Compound  Symmetry  Functional  Remark  Result
Cu2GeO3  Pmmn, no. 59  r2SCAN+U+rVV10  -  net magnetic moment 0.00 μB/formula unit
NdAuIn intermetallic  P-62m, no. 189  r2SCAN  4f moments left out  total magnetic moment 0.00 μB per formula unit
CeNi16Si7O32  P-43m, no. 215  r2SCAN+U  the magnetic order is undecided  total spin moment 0.00 μB/formula unit
iron iridium rhodium silicide (Fe4IrRhSi2)  P-4m2, no. 115  LDA  another spin order may be lower  total magnetic moment 8.98 μB per formula unit